Simulation summary

Calculations on LaTi2Ga4 [I4/mmm] with DFT (r2SCAN) yield a total spin moment of 0.00 μB per formula unit.
With DFT (PBEsol), we obtain for AgBiTeSe [R3m] a magnetic moment of 0.00 μB per formula unit.
Calculations on Pb15GdGeS15 [I4mm] with DFT (r2SCAN) (remark: the magnetic order is undecided) yield a magnetic moment of 7.56 μB per formula unit.
With DFT (r2SCAN), we obtain for Pa3Si [Pm-3n] (remark: the magnetic order is undecided) a net magnetic moment of 3.8 μB/formula unit.
With DFT (PBEsol), we obtain for Ba2SrNiO4 [C2/c] (remark: another spin order may be lower) a total spin moment of 2.0 μB per formula unit.
Calculations on LaBiSbO6 [P21/c] with r2SCAN+rVV10 yield a net magnetic moment per formula unit of 0.00 μB.
Calculations on Ti2MoZn [Fm-3m] with DFT (r2SCAN) yield a net magnetic moment of 0.00 μB/formula unit.
Calculations on BaSi(BO3)2 [R-3c] with DFT (r2SCAN) yield a magnetic moment per formula unit of 0.00 μB.
Calculations on aluminium arsenite [Pnma] with HSE06+D3 yield a magnetic moment per formula unit of 0.00 μB.
Calculations on Ca2Pt8P [P-6m2] with DFT (r2SCAN) yield a magnetic moment per formula unit of 0.00 μB.
Calculations on LaTmSe3 [Cmcm] with r2SCAN+rVV10 (remark: 4f moments left out) yield a total spin moment of 0.00 μB per formula unit.
With r2SCAN+rVV10, we obtain for dipotassium triselenide [Immm] a total magnetic moment of 0.00 μB/formula unit.
Calculations on NiAs-type vanadium monotelluride with DFT (PBE) yield a total magnetic moment per formula unit of 0.00 μB.
Calculations on NbMoSi4 [P4/mmm] with r2SCAN+rVV10 yield a magnetic moment of 0.00 μB per formula unit.
Calculations on AgSeO3 [P-1] with r2SCAN+rVV10 yield a total magnetic moment of 0.00 μB/formula unit.
With DFT (r2SCAN), we obtain for Rh5AuGa4 [R-3m] a magnetic moment of 0.00 μB per formula unit.
Calculations on HfRh2Fe [P4/mmm] with DFT-LDA (remark: not the ground state; doubtful: it relaxed to a cell whose proportions differ from the given one's by over 8%) yield a total magnetic moment of 2.01 μB/formula unit.
Calculations on Ba2Ga6O11 [Pnnm] with DFT (r2SCAN) yield a net magnetic moment per formula unit of 0.00 μB.
With DFT (r2SCAN), we obtain for TiTa2C3 [P-3m1] a total magnetic moment of 0.00 μB per formula unit.
With r2SCAN+U, we obtain for Na4Ce2Cl9 [P-3c1] a magnetic moment of 3.0 μB/formula unit.
With HSEsol, we obtain for α-GaPO4 [P3121] a total magnetic moment per formula unit of 0.00 μB.
Calculations on AlPO4 [Amm2] with DFT (PBE) yield a total magnetic moment of 0.00 μB/formula unit.
Calculations on Sc3CoPt2 [P4/mmm] with hybrid DFT (HSE06) (remark: another spin order may be lower) yield a magnetic moment per formula unit of 0.83 μB.
With DFT-LDA, we obtain for Ru2CoNi2Al3 [R3m] (remark: another spin order may be lower) a magnetic moment of 2.26 μB/formula unit.